First-principles data

MgBeSi₂As₄ [No. 121] (temperature: 300, mass of: Be, mass: 28.0) was studied in Boltzmann equation in PET-MAD, on a structure that the potential relaxed and DFT didn't, with Be's mass set to 28, where its share of the lattice thermal conductivity that is tunnelling between modes at 300 K by the Boltzmann equation in a learned potential, with one element's mass changed equals 0.31 %, its share of the heat-carrying phonons' scattering that is by four-phonon collisions at 300 K by the Boltzmann equation in a learned potential, with one element's mass changed equals 11.0 %, its free path beyond which half of the heat is carried at 300 K by the Boltzmann equation in a learned potential, with one element's mass changed equals 269.5 nm, its lattice thermal conductivity along a at 300 K by the Boltzmann equation in a learned potential, with one element's mass changed equals 41.06 W/(m K), its lattice thermal conductivity along b at 300 K by the Boltzmann equation in a learned potential, with one element's mass changed equals 41.06 W/(m K) and its lattice thermal conductivity along c at 300 K by the Boltzmann equation in a learned potential, with one element's mass changed equals 34.26 W/(m K).